Computed values

formula & space group & system & method & remark & result \\
\hline
Co3PdGeSi3 & No. 146 & - & PBEsol & - & lowest q = 0 optical phonon frequency ν_opt (minus sign if imaginary) 130.4 cm⁻¹ \\
AlAs & Pa-3 & - & GAM & - & lowest q = 0 optical phonon frequency ν_opt (minus sign if imaginary) 90.06 cm⁻¹ \\
In3Al2P4Sb & No. 160 & using the In3Al2As4Sb cell parameters & PBEsol & - & lowest q = 0 optical phonon frequency ν_opt (minus sign if imaginary) 32.97 cm⁻¹ \\
NaAlSnS4 & I-4 & - & PBEsol & - & lowest q = 0 optical phonon frequency ν_opt (minus sign if imaginary) 84.51 cm⁻¹ \\
Hf2TaNbGe2 & No. 71 & +4.5% [001]/[010] shear strain & PET-OMAD-S (machine-learned potential) & - & lowest q = 0 optical phonon frequency ν_opt (minus sign if imaginary) 84.69 cm⁻¹ \\
AuAlS2 & No. 194 & - & PBEsol & - & lowest q = 0 optical phonon frequency ν_opt (minus sign if imaginary) 31.88 cm⁻¹; ⟨ε∞⟩ 8.069; direction-averaged n(0) 2.841; birefringence (ne − no) 0.361 \\
LaMgNi2Ga2 & No. 164 & - & HSE06 & - & lowest q = 0 optical phonon frequency ν_opt (minus sign if imaginary) 97.99 cm⁻¹ \\
RhIn2 & No. 36 & ε_[001] = +3%, uniaxial & HSE06 & - & lowest q = 0 optical phonon frequency ν_opt (minus sign if imaginary) 33.40 cm⁻¹ \\
LaGaO3 & No. 194 & - & PBEsol & - & lowest q = 0 optical phonon frequency ν_opt (minus sign if imaginary) 68.13 cm⁻¹; ⟨ε∞⟩ 4.506; direction-averaged n(0) 2.123; birefringence (ne − no) -0.018 \\
Li2GeSe3 & No. 44 & +2% biaxial strain parallel to (001) & PET-MAD-S 1.6+D3(BJ) (machine-learned potential) & - & lowest q = 0 optical phonon frequency ν_opt (minus sign if imaginary) 55.22 cm⁻¹ \\
Al2TeSe4 & I4/m & - & LDA & - & lowest q = 0 optical phonon frequency ν_opt (minus sign if imaginary) 95.88 cm⁻¹ \\
Ca2PF & No. 59 & +1% biaxial strain parallel to (001) & HSE06 & - & lowest q = 0 optical phonon frequency ν_opt (minus sign if imaginary) 93.59 cm⁻¹ \\
double perovskite LiLa2NbO6 & - & +1% biaxial strain parallel to (001) & r²SCAN+D3(BJ) & - & lowest q = 0 optical phonon frequency ν_opt (minus sign if imaginary) 66.27 cm⁻¹; ⟨ε∞⟩ 4.597; direction-averaged n(0) 2.144 \\
PdRhIn2 & No. 225 & - & PET-OMat-S (machine-learned potential) & - & lowest q = 0 optical phonon frequency ν_opt (minus sign if imaginary) 90.40 cm⁻¹ \\
Ba4PtP & No. 10 & (010) in-plane biaxial strain of +1%, no out-of-plane cell relaxation & MACE-MPA-0 (machine-learned potential) & - & lowest q = 0 optical phonon frequency ν_opt (minus sign if imaginary) 43.83 cm⁻¹ \\
MnIrPtAu & No. 47 & - & PBEsol & not the ground state & lowest q = 0 optical phonon frequency ν_opt (minus sign if imaginary) 103.1 cm⁻¹ \\